formula  symmetry  method  result
tetragonal Ag2CuTaTe4  P-42m  r²SCAN+rVV10  volume of the conventional unit cell (8 atoms) 237.5 Å³; volume per atom 29.69 Å³
MgCo2Zn3Si2  P3m1  MACE-MPA-0 (machine-learned potential)  conventional cell volume 110.4 Å³; number of formula units Z 1